{"compound": "K2Zn(NH2)4", "space_group": "P-1", "system": "holes", "method": "HSE06 + SOC", "thermoelectric power at 900 K and a carrier density of 1e+18 cm⁻³ [uV/K]": 756, "thermoelectric power at 900 K and a carrier density of 1e+19 cm⁻³ [uV/K]": 558, "thermoelectric power at 900 K and a carrier density of 1e+20 cm⁻³ [uV/K]": 360, "thermoelectric power at 900 K and a carrier density of 1e+21 cm⁻³ [uV/K]": 166}
{"compound": "Cu3POSe3", "space_group": "Cm", "system": "conduction electrons", "method": "HSE06 + SOC", "thermoelectric power at 900 K and a carrier density of 1e+18 cm⁻³ [uV/K]": -579, "thermoelectric power at 900 K and a carrier density of 1e+19 cm⁻³ [uV/K]": -387, "thermoelectric power at 900 K and a carrier density of 1e+20 cm⁻³ [uV/K]": -224, "thermoelectric power at 900 K and a carrier density of 1e+21 cm⁻³ [uV/K]": -100}